First-principles data

formula  symmetry  case  functional  remark  result
Ba₂IrGe  R3m, No. 160  -  r²SCAN+rVV10  -  D_calc 6.14 g/cm3; E_coh 4.52 eV per atom
SrThBr₆  R3̄, No. 148  -1% biaxial strain in the (0001) plane  PET-OMat-S+D3(BJ) (machine-learned potential)  -  V/N 35.9 Å3/atom
Cs3Al2P3  P21/m  -  r²SCAN+rVV10  -  DOS effective mass md* of the conduction band 0.50 mₑ; effective conduction band density of states (300 K) 8.8e+18 cm^-3; energy difference between the first and second conduction bands 0.33 eV; hole eff. mass 1.5 mₑ; m*_DOS,h 2.7 mₑ; effective density of states in the valence band at 300 K 1.1e+20 cm^-3
CuBiTe  C2/c, No. 15  on the lattice of AuBiTe  HSE12  -  calculated direct band gap 0.806 eV
La₆Rh₂IrPt  R3, No. 146  -  r²SCAN  -  ratio of absorption cross-section to particle volume for a small sphere suspended in water at wavelengths of 400 to 700 nm 15 μm²/μm³; ratio of absorption cross-section to particle volume for a small sphere suspended in water at wavelengths of 700 to 1350 nm 6.1 μm²/μm³
ZrCuGeAs  P4/nmm  -  r²SCAN  -  average Bader volume per Zr atom 14.1 Å^3; average Bader volume per Cu atom 12.3 Å^3; average Bader volume per Ge atom 19.3 Å^3; average Bader volume per As atom 20.9 Å^3
La₅P₄S  Immm, No. 71  -  r²SCAN+rVV10  -  modulus of rigidity 48.3 GPa; elastic modulus (E) 121 GPa; Poisson ratio (ν) 0.25; D_calc 5.20 g/cm3; B 80.2 GPa; Ranganathan–Ostoja-Starzewski anisotropy index 0.82
amorphous HfYAlOxNy (Hf:Y:Al = 60:22:18, O:N = 80:20)  -  -  r²SCAN+rVV10  a learned potential made the glass  cv (harmonic, 100 K) 0.130 kJ/(kg K); cv (harmonic, 150 K) 0.194 kJ/(kg K); cv (harmonic, 200 K) 0.246 kJ/(kg K); cv (harmonic, 250 K) 0.284 kJ/(kg K); cv (harmonic, 300 K) 0.313 kJ/(kg K); cv (harmonic, 400 K) 0.350 kJ/(kg K)
TaW3S4Se4  Imm2  -  HISS  -  calculated bandgap 0.00 eV
Ba₂₀Ta₈O₃₉  C2, No. 5  -  r²SCAN  -  C11 158 GPa; C12 70.2 GPa; C13 77.8 GPa; C22 124 GPa; C23 62.3 GPa; C33 174 GPa
Ti₃C₂Cl₂–ML BiOI interface  -  -  r²SCAN+rVV10  -  unrelaxed work of adhesion 0.230 J m-2; interfacial spacing 3.486 angstrom; work function Φ of the contact 4.519 eV; E_vac(with sheet) − E_vac(without sheet) 0.140 eV
LaRuGe  I4/mmm, No. 139  -  r²SCAN  -  Ge 4s orbital occupancy per atom 1.3; centre of gravity of the occupied Ge 4s states with respect to the Fermi energy -8.81 eV; Ge 4p orbital occupancy per atom 2.8; centre of gravity of the occupied Ge 4p states with respect to the Fermi energy -2.86 eV
V₅C₂ (1 3 1̄) surface  C2/m, No. 12  -  r²SCAN  -  surface energy γ 2.98 J m-2
NiPd2Se6  C2/m  -  r²SCAN+rVV10  -  modulus of rigidity 12.8 GPa; elastic modulus (E) 34.9 GPa; Poisson ratio (ν) 0.36; D_calc 6.56 g/cm3; B 34.7 GPa; Ranganathan–Ostoja-Starzewski anisotropy index 20
Y₅Rh₃  P4/ncc, No. 130  -  r²SCAN  -  average Bader volume per Y atom 17.5 Å^3; average Bader volume per Rh atom 33.8 Å^3
La₂SiO₅(100) [P2₁/c] on top of SiO₂(011̄1) [P3₂21]  -  -  r²SCAN+rVV10 with HSE06 band edges  -  valence-band offset (La₂SiO₅ minus SiO₂) 2.15 eV; conduction-band offset (La₂SiO₅ minus SiO₂) 0.52 eV
Sr₂Cu₃  Cmcm, No. 63  -  r²SCAN  -  ratio of absorption cross-section to particle volume for a small sphere suspended in water at wavelengths of 400 to 700 nm 30 μm²/μm³; ratio of absorption cross-section to particle volume for a small sphere suspended in water at wavelengths of 700 to 1350 nm 7.8 μm²/μm³
Pmn21 Ag3PS4(010) on Pmn21 Cu2CdSiS4(010)  -  -  r²SCAN+rVV10 with HSE06 band edges  -  valence-band offset (Ag₃PS₄ minus Cu₂CdSiS₄) -0.12 eV; conduction-band offset (Ag₃PS₄ minus Cu₂CdSiS₄) -0.18 eV
CaPdCu₂Ga₄  R3̄m, No. 166  -  r²SCAN  -  hyperbolic spectral bandwidth Δ(ħω) 0.75 eV; average imaginary part of the interband relative permittivity (800–2500 nm) 27
LaYMo₂N₆  Amm2, No. 38  -0.75% biaxial strain in the (010) plane  r²SCAN  -  lowest zone-centre optic mode frequency (negative when imaginary) 87.03 cm⁻¹
ErMoO₄F  P2₁/c, No. 14  at 300 K  r²SCAN  -  phonon thermal conductivity along the a axis 2.8 W m-1 K-1; lattice thermal conductivity κl in the b direction 2.4 W m-1 K-1; c-axis phonon thermal conductivity kph 3.0 W m-1 K-1
Li₃NbO₄(110) [I4̄3m] on top of GaAs(110) [F4̄3m]  -  -  r²SCAN+rVV10 with HSE06 band edges  -  valence-band offset (Li₃NbO₄ minus GaAs) -3.33 eV; conduction-band offset (Li₃NbO₄ minus GaAs) 0.852 eV
caesium tetrafluoroaluminate  P6̄2m, No. 189  -  r²SCAN  -  Cs 5p orbital occupancy per atom 5.9; cesium 5p band centre (filled states only, valence band top at zero) -4.10 eV; Al 3p orbital occupancy per atom 0.5; aluminum 3p band centre (filled states only, valence band top at zero) -3.53 eV; F 2p orbital occupancy per atom 5.7; fluorine 2p band centre (filled states only, valence band top at zero) -1.61 eV
Ca₆Ge₂O  Fm3̄m, No. 225  positive charge carriers (holes)  HSE06 with spin–orbit coupling  -  Seebeck coefficient S at T = 900 K and doping concentration 1e+18 cm⁻³ -254 uV/K; Seebeck coefficient S at T = 900 K and doping concentration 1e+19 cm⁻³ 447 uV/K; Seebeck coefficient S at T = 900 K and doping concentration 1e+20 cm⁻³ 387 uV/K; Seebeck coefficient S at T = 900 K and doping concentration 1e+21 cm⁻³ 201 uV/K